Calculations on GaB2P3 (space group P3m1, No. 156) with PBEsol yield a lowest optical phonon frequency at Γ (imaginary shown as negative) of 103.2 cm-1.
Calculations on CaMg2As2 (space group P-3m1, No. 164) with PBEsol yield a lowest optical phonon frequency at Γ (imaginary shown as negative) of 110.7 cm-1, an orientation-averaged phonon thermal conductivity at 300 K of 5.814 W/(m K), a lattice thermal conductivity perpendicular to the c axis at 300 K of 6.064 W/(m K), a lattice thermal conductivity in the c direction at 300 K of 5.312 W/(m K) and a κl,avg (300 K, no isotope scattering) of 5.879 W/(m K).
Calculations on Sc2Fe (space group I4/mcm) with PBEsol yield a lowest optical phonon frequency at Γ (imaginary shown as negative) of -44.03 cm-1.
Calculations on NaGe2 (space group P-3m1, No. 164) (lattice fixed to that of SrGe2) with PET-OMAD-S (machine-learned potential) yield a lowest optical phonon frequency at Γ (imaginary shown as negative) of 109.1 cm-1.
With PBEsol, we obtain for Ga2BP3 (space group P3m1, No. 156) a lowest optical phonon frequency at Γ (imaginary shown as negative) of 73.22 cm-1.
With r²SCAN, we obtain for TiWMoAl (space group F-43m) a lowest optical phonon frequency at Γ (imaginary shown as negative) of 132.6 cm-1.
With LDA, we obtain for cubic Mg2Sn (at 1 GPa) a lowest optical phonon frequency at Γ (imaginary shown as negative) of 203.4 cm-1.
With PBE, we obtain for δ-TiH2 (space group Fm-3m, No. 225) a lowest optical phonon frequency at Γ (imaginary shown as negative) of 1113 cm-1.
With MEAM (force field), we obtain for B2 MgY (space group Pm-3m, No. 221) (uniaxial strain ε = +0.8% along [110]) a lowest optical phonon frequency at Γ (imaginary shown as negative) of 154.9 cm-1.
Calculations on hcp Tl with PBEsol yield a lowest optical phonon frequency at Γ (imaginary shown as negative) of 33.75 cm-1.
With PET-MAD-S 1.6 (machine-learned potential), we obtain for ordered Sc0.5Ga0.25Al0.25N (space group R3m, No. 160) a lowest optical phonon frequency at Γ (imaginary shown as negative) of 115.6 cm-1.
With PBEsol, we obtain for NaNbSe2 (space group P63/mmc, No. 194) a lowest optical phonon frequency at Γ (imaginary shown as negative) of 39.53 cm-1, an orientation-averaged phonon thermal conductivity at 300 K of 8.721 W/(m K), a lattice thermal conductivity perpendicular to the c axis at 300 K of 11.11 W/(m K), a lattice thermal conductivity in the c direction at 300 K of 3.952 W/(m K) and a κl,avg (300 K, no isotope scattering) of 9.019 W/(m K).
Calculations on B19 TiPt (space group Pmma) with PBEsol yield a lowest optical phonon frequency at Γ (imaginary shown as negative) of 71.08 cm-1.
Calculations on antifluorite Na2Se (space group Fm-3m) with PBEsol yield a lowest optical phonon frequency at Γ (imaginary shown as negative) of 158.5 cm-1, a relative permittivity εr (electronic contribution, averaged over directions) of 3.969, an orientation-averaged phonon thermal conductivity at 300 K of 4.256 W/(m K), a κl,avg (300 K, no isotope scattering) of 4.302 W/(m K), a long-wavelength index of refraction (isotropic average) of 1.992 and a signed birefringence (nε − nω) of 0.000.
Calculations on trigonal BaSi2 ((0001)-plane biaxial strain: -4.5%) with PW91 yield a lowest optical phonon frequency at Γ (imaginary shown as negative) of 136.2 cm-1.
With PET-OMat-S (machine-learned potential), we obtain for a sheet of PbBr2 a lowest optical phonon frequency at Γ (imaginary shown as negative) of 57.87 cm-1.
Calculations on ordered Mg0.5Zn0.5O (space group R-3m, No. 166) (uniaxial strain ε = -0.8% along [1-100]) with rigid-ion Morse (force field) yield a lowest optical phonon frequency at Γ (imaginary shown as negative) of 194.4 cm-1.
Calculations on RhSe2 (space group P42/mnm) with PBEsol yield a lowest optical phonon frequency at Γ (imaginary shown as negative) of -104.1 cm-1.
With PBEsol, we obtain for CaGaSiH (space group P3m1, No. 156) ((0001) biaxial strain, ε∥ = +3%, ε⊥ = 0) a lowest optical phonon frequency at Γ (imaginary shown as negative) of 142.2 cm-1.
Calculations on ordered Al0.125Sc0.75In0.125N (space group C2/m, No. 12) with SevenNet-0 (machine-learned potential) yield a lowest optical phonon frequency at Γ (imaginary shown as negative) of -136.8 cm-1.
Calculations on β-AgI (space group P63mc, No. 186) (at 1 GPa) with GFN1-xTB (tight binding) yield a lowest optical phonon frequency at Γ (imaginary shown as negative) of 28.15 cm-1.
With EAM (force field), we obtain for CuAl5 (space group P2/m, No. 10) a lowest optical phonon frequency at Γ (imaginary shown as negative) of 98.08 cm-1.
With PBEsol, we obtain for AgZnN (space group F-43m, No. 216) a lowest optical phonon frequency at Γ (imaginary shown as negative) of -212.4 cm-1.
Calculations on matlockite-type BaFI with PET-OMAD-S (machine-learned potential) yield a lowest optical phonon frequency at Γ (imaginary shown as negative) of 59.80 cm-1.